CaPrNi2O6 [P21/m], (010) surface / r2SCAN / surface energy γ 1.4 J/m^2
HfTi2Mn8Zn(11-2) surface [Cm, #8] / r2SCAN / surface energy γ 2.1 J/m^2
GaVO4(112) surface [Cmcm, #63] / r2SCAN / surface energy γ 0.6 J/m^2
Nd2Fe4Ir13(0001) surface [R3m, #160] / r2SCAN / surface energy γ 2.3 J/m^2
Pb4SnSSe4(010) surface [C2/m, #12], film 4.3 angstroms in thickness / PBEsol / surface energy γ 0.3 J/m^2
Ca2LaYGa2O8(100) surface [Pmc21, #26] / r2SCAN / surface energy γ 1.1 J/m^2
Sr8Al12AsO24I [P-43m], (111) surface / r2SCAN (remark: may be polar) / surface energy γ 1.3 J/m^2
AgAuSe(100) surface [C2/m, #12] / r2SCAN / surface energy γ 0.3 J/m^2
SrGa2Te4(301) surface [I-4, #82] / r2SCAN (remark: perhaps lowered by a distortion) / surface energy γ 0.4 J/m^2
Na2MgGeO4(10-2) surface [Pc, #7] / r2SCAN / surface energy γ 1.0 J/m^2
Sr2HfO4 [P42/ncm], (110) surface / r2SCAN / surface energy γ 1.1 J/m^2
CaNi5Zn7 [Imm2], (010) surface, no spin / r2SCAN / surface energy γ 1.4 J/m^2
Pd5Ge(011) surface [C2/m, #12] / r2SCAN+rVV10 / surface energy γ 1.9 J/m^2
mullite-type Bi2Al4O9(021) surface, outermost layer O, subsurface AlO / r2SCAN / surface energy γ 1.3 J/m^2
AgRuO4 [I41/a], (001) surface, ending in 2 O over AgRu, pattern: 2 of 2 that end so / r2SCAN / surface energy γ 0.3 J/m^2
NaHSeO4(001) surface [P21/c, #14], outermost layer Na, subsurface O / r2SCAN / surface energy γ 0.3 J/m^2
W7Mo(10-10) surface [R-3m, #166] / r2SCAN / surface energy γ 3.6 J/m^2
Ba2PtTiO6(211) surface [Fm-3m, #225] / r2SCAN+U (remark: may be polar) / surface energy γ 2.1 J/m^2
ScRh2In(10-16) surface [P63/mmc, #194] / r2SCAN / surface energy γ 1.4 J/m^2
Sc6Os7Al16(331) surface [Fm-3m, #225] / r2SCAN / surface energy γ 1.9 J/m^2
Nb6BiSb [Pm-3], (221) surface / r2SCAN / surface energy γ 2.0 J/m^2
NbGaGe [Fdd2], (110) surface / r2SCAN+rVV10 / surface energy γ 1.9 J/m^2
Ba3Ir2O9 [R-3c], (11-26) surface / r2SCAN / surface energy γ 0.7 J/m^2
In8Sn [I4/mmm], (301) surface / r2SCAN / surface energy γ 0.3 J/m^2
WO2F2 [R3c], (0001) surface / r2SCAN+rVV10 / surface energy γ 0.6 J/m^2
EuDy2Ta2WN6 [Cmcm], (001) surface / r2SCAN / surface energy γ 1.8 J/m^2
YBi(20-21) surface [P-6m2, #187] / r2SCAN / surface energy γ 0.8 J/m^2
La3Co3Sb(0001) surface [P63/m, #176], film 8.5 angstroms in thickness / PBEsol / surface energy γ 1.0 J/m^2
chalcopyrite GaAlAs2 [I-42d], (102) surface, ending in GaAlAs2 over GaAlAs2 / r2SCAN / surface energy γ 0.8 J/m^2
Ni5Ge3(101) surface [C2/c, #15], outermost layer NiGe, subsurface Ni3Ge / r2SCAN / surface energy γ 1.5 J/m^2
Cs3MnCl5(100) surface [I4/mcm, #140] / r2SCAN+U / surface energy γ 0.2 J/m^2
NbW4 [C2/m], (110) surface, 4.2 Å film / PET-OMat-S (machine-learned potential) / surface energy γ 3.2 J/m^2